Simulation summary

compound	symmetry	case	theory	remark	result
PdTeO3	C2/m	-	r2SCAN+SOC	-	energy separation of the spin-split valence bands 0.00 meV; spin-splitting coefficient αVB 0.00 eV Å; spin splitting ΔCB 0.00 meV; spin-splitting parameter α of the conduction band 0.00 eV Å
Cs5FeO4	P21/c	(010) face, terminated by Cs over Cs and Cs	r2SCAN+U+rVV10	The ionisation energy lies outside the usual range, so it may be wrong	sphere-integrated magnetisation of the outermost iron atoms 3.70 μ_B
La2Rh2Ag	P2/m	(001) biaxial strain, ε = +1.2%	r2SCAN	-	lowest q = 0 optical phonon frequency ν_opt (minus sign if imaginary) 40.97 cm⁻¹
TaMnIrAl	F-43m	+1.5% uniaxial strain along [111]	optPBE-vdW	-	strain-induced change in total energy 2.940 meV/atom; uniaxial normal stress (compression negative) 4.366 GPa